Calculated properties

With r2SCAN, we obtain for EuRh6Si4 (P-6m2) an absorption of a small sphere in water (400 to 700 nm) of 15 μm²/μm³ and an absorption of a small sphere in water (700 to 1350 nm) of 4.6 μm²/μm³.
Calculations on the Ba3GeO5 (101) surface (I4/mcm) with r2SCAN yield a surface ionization energy of 4.3 eV.